Computed values

Task: estimate the r²SCAN+U result for Ba5Mn3O12F (space group P63/m).
Answer: bulk modulus B 66 GPa

Task: estimate the DFT-r2SCAN result for AgS3ScSr (space group P21/m).
Answer: EFG tensor eigenvalue V_zz for Ag 6.01 ×10²¹ V/m², asymmetry parameter η of the Ag EFG tensor 0.05, EFG tensor eigenvalue V_zz for Sr 1.84 ×10²¹ V/m², asymmetry parameter η of the Sr EFG tensor 0.09, modulus of the strontium nuclear quadrupole coupling e²Qq/h 13.6 MHz and frequency of the uppermost Sr NQR line 2.26 MHz

Task: estimate the r²SCAN+U result for RbCeSn2Cl8 (space group C2/m).
Answer: EFG tensor eigenvalue V_zz for Rb -3.63 ×10²¹ V/m², asymmetry parameter η of the Rb EFG tensor 0.38, modulus of the rubidium nuclear quadrupole coupling e²Qq/h 11.7 MHz, frequency of the uppermost Rb NQR line 5.99 MHz, EFG tensor eigenvalue V_zz for Sn -16.0 ×10²¹ V/m² and asymmetry parameter η of the Sn EFG tensor 0.20

Task: estimate the DFT-r2SCAN result for Mg3Ag4Ga2 (space group C2/m).
Answer: ε′(633 nm) -11 and imaginary dielectric function ε_2(633 nm) 27

Task: estimate the r²SCAN+rVV10 result for SrCa2PbS4 (space group Imma).
Answer: EFG tensor eigenvalue V_zz for Sr 1.25 ×10²¹ V/m², asymmetry parameter η of the Sr EFG tensor 0.09, modulus of the strontium nuclear quadrupole coupling e²Qq/h 9.21 MHz, frequency of the uppermost Sr NQR line 1.53 MHz, EFG tensor eigenvalue V_zz for Pb -0.75 ×10²¹ V/m² and asymmetry parameter η of the Pb EFG tensor 0.36

Q: What does r²SCAN with HSE06 band edges give for phosphorus on the arsenic site in chalcopyrite GaAs0.5P0.5 (space group I-42d) (in the growth that favours it most)?
A: The formation energy for E_F in the middle of the band gap is -0.02 eV.

Task: estimate the DFT-r2SCAN result for AgO6SeTe (space group P-31c).
Answer: EFG tensor eigenvalue V_zz for O -12.8 ×10²¹ V/m², asymmetry parameter η of the O EFG tensor 0.83, modulus of the oxygen nuclear quadrupole coupling e²Qq/h 7.94 MHz and frequency of the uppermost O NQR line 2.16 MHz

Q: What does DFT-HSE06 give for a random alloy of Cd0.1Mg0.9CN2 (space group R-3m)?
A: The calculated E_g^SOC is 4.75 eV, the smallest vertical energy gap at the Brillouin-zone points calculated is 5.78 eV and the calculated bowing parameter b of the energy gap is 2.90 eV.

Task: estimate the HSE06 + SOC result for n-type carriers in Fe2P-type GePd2.
Answer: S (600 K, doping 1e+18 cm⁻³) 5 μV K⁻¹, S (600 K, doping 1e+19 cm⁻³) 5 μV K⁻¹, S (600 K, doping 1e+20 cm⁻³) 5 μV K⁻¹ and S (600 K, doping 1e+21 cm⁻³) 4 μV K⁻¹

Task: estimate the DFT-r2SCAN result for GaSc2Zn2 (space group Cmmm).
Answer: modulus of the zinc nuclear quadrupole coupling e²Qq/h 17.5 MHz, frequency of the uppermost Zn NQR line 4.91 MHz, EFG tensor eigenvalue V_zz for Ga 6.15 ×10²¹ V/m², asymmetry parameter η of the Ga EFG tensor 0.98, modulus of the gallium nuclear quadrupole coupling e²Qq/h 25.4 MHz and frequency of the uppermost Ga NQR line 14.6 MHz

Q: What does DFT-r2SCAN give for Co2Hf2Zn3 (space group C2/m)?
A: The mean Bader charge on hafnium atoms is 1.49 e, the mean Bader charge on cobalt atoms is -1.05 e and the mean Bader charge on zinc atoms is -0.29 e.

Task: estimate the DFT-r2SCAN result for In3Sr3Zn8 (space group Immm).
Answer: density of states at the Fermi energy 0.40 per eV per atom

Q: What does r²SCAN+rVV10 give for R-3m Cs2O(10-14) on Pnma BiCuS2(001)?
A: The interfacial work of separation is 0.80 J m-2, the shortest film–substrate distance is 1.81 Å and the interface dipole barrier is -2.80 eV.

Task: estimate the r²SCAN+rVV10 result for C32H30S2 (space group P-1).
Answer: mean Bader charge on carbon atoms -0.05 e, mean Bader charge on hydrogen atoms 0.05 e and mean Bader charge on sulfur atoms 0.05 e

Task: estimate the DFT-r2SCAN result for B2BaNbO6 (space group R-3).
Answer: Pugh's ratio B/G 2.58, longitudinal elastic wave velocity (v_l) 5.73 km/s, shear-wave speed c_s 2.89 km/s, Debye velocity 3.24 km/s, T_Debye 413 K and minimum lattice thermal conductivity 1.2 W/m-K

Q: What does DFT-r2SCAN give for BeO4Zn3 (space group Pmn21)?
A: The dE_g/dP is 15.5 meV/GPa, the calculated volume deformation potential of the band gap a_V is -2.56 eV, the calculated rate of change of the minimum vertical gap with the natural logarithm of volume is -2.56 eV and the incompressibility K is 166 GPa.

Task: estimate the DFT-HSE06 result for BiCl6Cu2Tl (space group R-3).
Answer: calculated lowest direct bandgap 3.42 eV, calculated E_g^SOC 2.34 eV and calculated minimum direct band gap with spin-orbit coupling 2.45 eV

Task: estimate the DFT-r2SCAN result for HfRhZn3 (space group P21/m).
Answer: bandwidth of hyperbolic dispersion 0.00 eV and average interband ε₂ between 800 and 2500 nm 35

Q: What does DFT-r2SCAN give for NbS8Ta4 (space group P63/mmc)?
A: The spontaneous magnetization is 0.073 T and the spin polarisation at the Fermi level is 20 %.

Q: What does r²SCAN+rVV10 give for MgGa2SiN4 (space group I-42m)?
A: The lattice thermal conductivity along the a axis at room temperature from the Boltzmann transport equation with r2SCAN is 92.05 W/m-K, the lattice thermal conductivity along the b axis at room temperature (BTE, r2SCAN) is 92.05 W/m-K, the κ_L along c at room temperature (r2SCAN-BTE) is 83.22 W/m-K, the mean free path above which phonons carry half of the heat at room temperature (Boltzmann transport, r²SCAN) is 304.5 nm, the average lattice thermal conductivity κ_L at room temperature without isotope scattering (Boltzmann transport equation, r2SCAN) is 95.44 W/m-K and the proportion of heat-carrying phonon scattering due to four-phonon interactions in an r2SCAN BTE calculation at room temperature is 2.0 %.

Task: estimate the vdW-DF-cx result for As2Hf (space group Pnma).
Answer: ΔH_f -0.82 eV atom⁻¹

Task: estimate the r²SCAN with HSE06 band edges result for a fluorine substitutional on sulfur in HP2-S2Si (space group P21/c) (site 4e at 0.41 0.14 0.58, in the growth that favours it most).
Answer: formation energy for E_F in the middle of the band gap 1.63 eV

Task: estimate the r²SCAN+rVV10 result for InSe (space group C2/m).
Answer: intralayer electron effective mass 0.20 m_e, DOS effective mass m_d* of the conduction band 0.45 m_e, effective density of states at the conduction band edge at room temperature 7.6e+18 per cm³, energy separation between the two lowest conduction bands 1.54 eV, m_h* 0.43 m_e and hole effective mass parallel to the layers 0.32 m_e
In the lab, InSe (γ, R3m) shows a hole mass of 0.73 m_e (in the basal plane, photoluminescence).

Q: What does DFT-HSE06 give for Ag4GeSiTe6 (space group Cm)?
A: The energy of mixing ΔE_mix (reference states: Ag2GeTe3 and Ag2SiTe3, both in space group Imm2) is -0.443 meV atom⁻¹.

Q: What does r²SCAN+U give for Sr6FeIr2O12 (space group C2/m)?
A: The average vibrational frequency of the strontium atoms is 134 cm^-1, the average vibrational frequency of the iron atoms is 249 cm^-1, the average vibrational frequency of the iridium atoms is 203 cm^-1 and the average vibrational frequency of the oxygen atoms is 373 cm^-1.

Task: estimate the DFT-r2SCAN result for InO3Y(0 0 1) surface (space group Pnma) (8.2 Å film).
Answer: E_vac − E_CBM 3.61 eV

Q: What does r²SCAN+U give for Pr4V5Si4O22 (space group P-1)?
A: The mean Bader charge on praseodymium atoms is 2.29 e, the mean Bader charge on vanadium atoms is 2.02 e, the mean Bader charge on silicon atoms is 3.33 e and the mean Bader charge on oxygen atoms is -1.48 e.

Task: estimate the DFT-r2SCAN result for NiSi64(1 0 0) surface (space group P-43m) (8 Si termination above 8 Si, 8 Si, 8 Si, 8 Si, 8 Si and NiSi8).
Answer: work function φ 5.30 eV

Task: estimate the HSE06 + SOC result for ZnTe/Al0.6875Ga0.3125Sb on GaSb(110) (remark: this method failed a lab check: barrier for electrons).
Answer: E_c(Al0.6875Ga0.3125Sb) - E_c(ZnTe) -0.065 eV

Task: estimate the DFT-r2SCAN result for Ga3Hf3IrNi2 (space group P-62m).
Answer: average interband ε₂ between 800 and 2500 nm 22

Q: What does GLLB-SC give for Ca3P3S2TeY3 (space group Cm) (remark: doubtful)?
A: The electron effective mass m* is 0.35 m_e.

Task: estimate the vdW-DF-cx result for InO4Ta(0 0 1) surface (space group C2/m) (13.2 Å film).
Answer: E_vac − E_CBM 5.99 eV